Crystal, Space group, Case, Theory, Remark, Result
Al2Cu2STe3, C2, Cu-on-Al antisite defect (Cu_Al), r²SCAN+rVV10 with HSE06 band edges, further charges may be stable, transition level above valence band (-1/-2) 1.16 eV; transition level below conduction band (-1/-2) 0.90 eV
orthorhombic beryllium silicon nitride, -, Li dopant on a Be site (Li_Be), r²SCAN with HSE06 band edges, further charges may be stable, transition level above valence band (0/-1) 1.26 eV; transition level below conduction band (0/-1) 5.24 eV
tetragonal rutile stannic oxide, -, Zn dopant on a Sn site neighboring a Zn dopant on a Sn site (Zn_Sn–Zn_Sn), PBE0, the host may rearrange around Zn_Sn–Zn_Sn(+2); the host may rearrange around Zn_Sn–Zn_Sn(0), transition level above valence band (+2/0) 0.44 eV
Li5TaO5, C2/m, interstitial O, HSE06 hybrid DFT, -, transition level above valence band (+2/+1) 0.92 eV; transition level below conduction band (+2/+1) 4.44 eV; transition level above valence band (+1/0) 1.11 eV; transition level below conduction band (+1/0) 4.26 eV; transition level above valence band (0/-1) 1.55 eV; transition level below conduction band (0/-1) 3.82 eV
HfZrO4 (hafnium zirconate), Pc, "La dopant on a Zr site neighboring a Ta dopant on a Hf site (La_Zr–Ta_Hf), ordered alloy structure", PBE0, -, transition level above valence band (+1/0) 0.96 eV; transition level above valence band (0/-1) 5.18 eV
CdCsHoTe3, Cmcm, Cd-site vacancy (V_Cd), HSE06 hybrid DFT, further charges may be stable; 4f levels left out, transition level above valence band (0/-2) 0.69 eV; transition level below conduction band (0/-2) 1.50 eV
BaO3Sr2, Immm, "O-site vacancy (V_O), 2d position, fractional coordinates 0.5, 0, 0.5", r²SCAN with HSE06 band edges, further charges may be stable, transition level above valence band (+2/+1) 2.11 eV; transition level below conduction band (+2/+1) 1.81 eV
Ca2GeSiN4, I-4, O on N's site, r²SCAN with HSE06 band edges, -, transition level above valence band (+1/-1) 3.18 eV; transition level below conduction band (+1/-1) 1.83 eV
Cd7Te8Zn, F-43m, "Sm dopant on a Cd site (Sm_Cd), Wyckoff site 24g, x = 0.0, y = 0.25, z = 0.25", HSE06 hybrid DFT, further charges may be stable; 4f levels left out, transition level above valence band (+1/0) 1.59 eV; transition level below conduction band (+1/0) 0.01 eV
MgCdTe2, Cm, "Te on Cd's site, site 2a at 0.75 0 0.25", HSE06 hybrid DFT, further charges may be stable, transition level above valence band (+2/+1) 0.31 eV; transition level below conduction band (+2/+1) 2.08 eV; transition level above valence band (+1/0) 0.65 eV; transition level below conduction band (+1/0) 1.74 eV; transition level above valence band (0/-2) 1.66 eV; transition level below conduction band (0/-2) 0.73 eV
KErO2, R-3m, O vacancy, r²SCAN with HSE06 band edges, further charges may be stable; 4f levels left out, transition level above valence band (+2/+1) 2.56 eV; transition level below conduction band (+2/+1) 3.08 eV; transition level above valence band (+1/0) 4.20 eV; transition level below conduction band (+1/0) 1.44 eV
Al2O3, Pna21, "Gd on Al's site, site 4a at 0.17 0.03 0", HSE06 hybrid DFT, 4f levels left out, transition level above valence band (+1/0) 0.66 eV; transition level below conduction band (+1/0) 6.34 eV
AlGa3P4, P-43m, Mg dopant on an Al site (Mg_Al), r²SCAN with HSE06 band edges, -, transition level above valence band (0/-1) 0.08 eV; transition level below conduction band (0/-1) 2.22 eV
AuK5P2, P6_3/mmc, P-site vacancy (V_P), DD-RSH-CAM, -, transition level above valence band (+1/0) 1.49 eV; transition level below conduction band (+1/0) 0.20 eV
CdSe4Zn3, P-4m2, native Zn interstitial (Zn_i), r²SCAN+rVV10 with HSE06 band edges, further charges may be stable, transition level above valence band (+2/0) 1.74 eV; transition level below conduction band (+2/0) 0.37 eV
La2MgTiO6, P21/c, Nb on Ti's site, HSE06 hybrid DFT, further charges may be stable, transition level above valence band (+1/0) 4.09 eV; transition level below conduction band (+1/0) 0.85 eV